Calculated properties

MnZrTiSe$_4$ in Cm, monoclinic was studied in HSE06, where its computed band gap in one spin channel equals 1.04 eV.